DFT results

Compound	Symmetry	System	Method	Remark	Result
AgTiF₆	P1̄, #2	-	r2SCAN and HSE06	-	static dielectric constant 9.2
La₂NiCuGe₂	P6̄m2, #187	-	r²SCAN	-	E_form -0.75 eV per atom
Ba₃SeS₂	P3̄m1, #164	conduction electrons	r2SCAN + spin-orbit coupling	-	maximum PF/τ at 300 K 11 ×10¹⁰ W/(m K² s); maximum PF/τ at 600 K 29 ×10¹⁰ W/(m K² s); maximum PF/τ at 900 K 53 ×10¹⁰ W/(m K² s)
K₂SiAs₂	Ibam, #72	-	r2SCAN+rVV10	-	formation energy relative to the convex hull 0.0 meV/atom; cohesive energy (E_coh) 3.14 eV per atom; volumetric mass density 2.94 g cm⁻³
ZnWO₄(010)	P2/c, #13	terminated by 2 O over Zn	r²SCAN	-	mean of the two principal surface stresses (tension positive) 1.3 N/m
BiSeO	I4/mmm	at 6 GPa	HSE06	-	unit-cell parameter a 3.909 Å; lattice constant c 15.05 Å; volumetric mass density 8.781 g cm⁻³; mean NN distance 2.315 Å; minimum first-shell coordination distance d_min of Se 2.302 Å; first-shell Se bond distance (max.) 2.302 Å
Sr₂ZrIrO₆	C2/m, #12	at 4 GPa	HSE06	-	net magnetization 0.10 μB per atom
Cu₂CdSiSe₂S₂	C2, #5	-	r²SCAN	-	maximum electromechanical coupling coefficient k_t² 0.5 %; d33,max 3.1 pC/N; largest e33 over all crystal orientations 0.25 C m⁻²; maximum effective transverse piezoelectric coefficient e31,f 0.27 C m⁻²; maximum longitudinal piezoelectric voltage coefficient 33.7 mV m/N; maximum energy harvesting figure of merit e31,f²/ε 0.8 GPa
SrIn₂P₂	P6₃/mmc, #194	-	r2SCAN+rVV10	-	vibrational contribution to the free energy at 50 K 31 meV/atom; vibrational contribution to the free energy at 100 K 27 meV/atom; vibrational contribution to the free energy at 200 K 7 meV/atom; vibrational contribution to the free energy at 298 K -24 meV/atom; vibrational contribution to the free energy at 600 K -160 meV/atom; vibrational contribution to the free energy at 1000 K -400 meV/atom
CaPuO₂I	P2₁/m, #11	-	r2SCAN+U	-	NN Pu–O separation 2.18 Å; NN Ca–O separation 2.28 Å; NN Ca–I separation 3.32 Å
Sr6Cu(CN2)2N3	P21/c	-	r2SCAN shifted to the HSE06 gap	-	computed onset–gap separation (E_onset − E_gap) 0.12 eV; direct absorption edge (α = 10 μm⁻¹) 3.17 eV; absorption coefficient at 589 nm from direct transitions 0.00 per μm; maximum theoretical PV efficiency for a 0.5-micrometer-thick absorber (direct absorption only) 13.1 %
Sc₁₁Nb₃O₂₄	P1, #1	-	r²SCAN	-	elastic constant C24 -4.3 GPa; elastic constant C25 -1.4 GPa; elastic constant C26 11.2 GPa; elastic constant C34 -7.5 GPa; elastic constant C35 22.3 GPa; elastic constant C36 -7.0 GPa
tetragonal BaMoO₄	-	F on the O site (FO)	r2SCAN with HSE06 band edges	-	ZPL energy for hole capture by the 0 charge state 3.98 eV; Franck–Condon shift for hole capture at charge 0 1.19 eV; mean phonon energy ħω for hole capture at q = 0 63 meV; lower-bound estimate of the Huang–Rhys parameter S for hole trapping in charge state 0 18.8; classical NMP hole-capture barrier (initial charge state 0) 1.64 eV; luminescence peak if a centre of charge 0 captures a hole radiatively 2.79 eV
C14H12N2O5	P-1	-	r2SCAN+rVV10	-	average Bader volume of C 9.6 Å³; average Bader volume of H 4.9 Å³; average Bader volume of O 16.3 Å³; average Bader volume of N 13.4 Å³
cubic perovskite CsYbF₃	-	-	r²SCAN	-	Pugh ratio (K/G) 1.98; P-wave velocity VP 3.83 km/s; shear-wave speed cs 2.10 km/s; Debye velocity 2.34 km/s; T_Debye 260 K; minimum lattice contribution to the thermal conductivity 0.62 W m-1 K-1
MnVO4	Cm	-	r2SCAN+U	-	net magnetization 0.00 μB per atom
Rb₂Cu₂PuSe₄	C2/m, #12	-	r2SCAN+rVV10	-	absolute value of eQV_zz/h at the copper nucleus 5.12 MHz; highest Cu NQR frequency 2.76 MHz
Pd₂Ga₃	P3̄m1, #164	-	HSE12s	-	lowest Γ-point phonon frequency excluding acoustic modes (imaginary reported as negative) 96.74 1/cm
MgCdZn2Se4	I-42m	-	HSE06	-	atomic volume 25.3 Å³/atom
FeOF	Pmmn, #59	-	r2SCAN+U+rVV10	-	b-axis hole effective mass 1.9 mₑ; hole mass along the a-axis 5.2 mₑ; hole effective mass along c 9.0 mₑ
LaAu2Zn5	Immm	-	r²SCAN	-	lightness (L*) 87; a* -2; color parameter b* 5; C* (CIELAB color) 5
Ba₂ScGaO₅	Imma, #74	-	r²SCAN	-	root mean square displacement (RMSD) of Ba along the crystallographic a axis at 298 K 0.085 Å; r.m.s. amplitude of vibration of barium parallel to the b axis at 298 K 0.076 Å; √⟨u_c²⟩ of Ba at 298 K 0.080 Å; root mean square displacement (RMSD) of Sc along the crystallographic a axis at 298 K 0.064 Å; r.m.s. amplitude of vibration of scandium parallel to the b axis at 298 K 0.083 Å; √⟨u_c²⟩ of Sc at 298 K 0.065 Å
TiPtGe	P4/nmm, #129	+2.25% biaxial strain in the (001) plane, other dimensions held	SCAN	-	mean density of states in a window of roughly ±0.2 eV centred on EF 0.337 states/eV per atom
Sc2VCo3	P63/mmc	-	r²SCAN	-	mean Bader charge on scandium atoms 1.46 e; mean Bader charge on vanadium atoms 0.48 e; mean Bader charge on cobalt atoms -1.13 e
Ba₃In₄Al₂	C2/m, #12	-	r²SCAN	-	real permittivity ε′ at 633 nm 2.9; optical dielectric constant (imaginary part, 633 nm) 5.8
HgCd₃Cl₈	R3̄m, #166	Li on the Cd site (LiCd)	r2SCAN+rVV10 with HSE06 band edges	further charges may be stable	spectral width of the emission at T = 300 K (e⁻ capture, initial q = 0) 0.71 eV
Ba₂CaAl₂As₄	C2/m, #12	Si on the Al site (SiAl)	HSE06	-	(1+/0) donor level above the valence band 0.82 eV; (1+/0) donor level below the conduction band 0.01 eV
TbTaO4	C2/c	N on O's site, site 8f at 0.24 0.47 0.21	r2SCAN with HSE06 band edges	-	zero-phonon energy for electron capture at a centre of charge 0 3.81 eV; lattice relaxation energy for electron capture by the 0 charge state 1.19 eV; average phonon energy ⟨ħω⟩ for electron trapping at a defect of charge 0 52 meV; lower-bound estimate of the Huang–Rhys parameter S for electron trapping in charge state 0 22.9; peak emission energy Eem for electron capture at charge 0 (if radiative) 2.62 eV
Ta₂Mo	I4/mmm, #139	-	anisotropic Eliashberg theory in r2SCAN	-	Tc within anisotropic Migdal-Eliashberg theory at the r2SCAN level 4.0 K
LiO	P4₂/mnm, #136	-0.8% uniaxial strain along [100]	HSE06+BSE	-	Eb (lowest direct exciton) 3.845 eV; excitation energy of the lowest-lying bright excitonic state 4.945 eV
CaZnSi₂O₆ clinopyroxene	-	neutral O vacancy (VO), site 8f at 0.14 0.25 0.68, O-rich	r²SCAN	-	energy of formation with atoms fixed at their unrelaxed positions 6.04 eV; change in net magnetisation 0.0 μB
Li3GaH6	P21/c	-	r²SCAN	-	electron mass parallel to the b-axis 0.53 mₑ; electron mass 9° off the ab-plane normal 0.54 mₑ; effective mass mn* for electrons 9° away from the a axis 0.66 mₑ